S3 Sc4 [R-3m] | DFT (r2SCAN) | unit cell volume (hexagonal axes, Z = 3): 398.4 Å³ | volume per atom: 18.97 Å³
Ge1 Mg1 N2 [P3m1] | SevenNet-l3i5 (machine-learned potential) | unit cell volume (4 atoms): 49.22 Å³ | volume per atom: 12.31 Å³
Ag1 Ba1 La1 O6 Te1 [F-43m] | SevenNet-l3i5 (machine-learned potential) | unit cell volume: 599.6 Å³ | number of atoms in the cell: 40
β-Ga₂O₃ [C2/m] | MACE-MPA-0 (machine-learned potential) | unit cell volume (20 atoms): 218.6 Å³
S1 Zr3 [P4₂/n] | DFT (r2SCAN) | unit cell volume (32 atoms): 617.6 Å³ | volume per atom: 19.30 Å³
Al2 As1 In1 P2 [P3m1] | TPSS | unit cell volume: 139.7 Å³ | number of formula units Z: 1 | volume per atom: 23.29 Å³
Ge1 Li2 Pb1 Se4 [I-4] | DFT (PBEsol) | unit cell volume (Z = 2): 435.1 Å³
C4 Ta2 Ti1 W1 [I-4m2] | DFT (r2SCAN) | unit cell volume (Z = 2): 170.6 Å³